Calculated properties

Y2ScIn9 in P4/mmm; r²SCAN; volume of the unit cell (12 atoms): 287.5 Å³
Pb3SiO8 in Cmmm; LDA; volume of the unit cell (24 atoms): 287.6 Å³
stannite Cu2HgGeS4; r²SCAN; volume of the unit cell: 318.2 Å³; number of atoms in the cell: 16
Sn3Ge2Si in Imm2; GGA-PBEsol; volume of the unit cell (Z = 2): 333.5 Å³
MgZnSe2 in P3m1; r²SCAN; volume of the unit cell: 98.06 Å³; number of formula units Z: 1; volume per atom: 24.51 Å³
PdRuGe in P6_3/mmc; MACE-MPA-0 (machine-learned potential); volume of the unit cell: 85.51 Å³; number of atoms in the cell: 6; volume per atom: 14.25 Å³
GeSiCSn in P3m1; GGA-PBEsol; volume of the unit cell: 73.60 Å³; number of formula units Z: 1
CdTe in R3m; LDA; volume of the unit cell (hexagonal axes): 604.2 Å³; number of atoms in the cell: 18; volume per atom: 33.57 Å³
Y6MnSn2 in P-62m; GGA-PBEsol; volume of the unit cell: 240.6 Å³; number of formula units Z: 1
CaCu2 in Imma; rev-vdW-DF2; volume of the unit cell (Z = 4): 219.2 Å³
Hf2Ag in I4/mmm; GGA-PBEsol; volume of the unit cell (Z = 2): 119.7 Å³
Ti2NiSi2 in P4/mbm; optB88-vdW; volume of the unit cell (10 atoms): 139.9 Å³; volume per atom: 13.99 Å³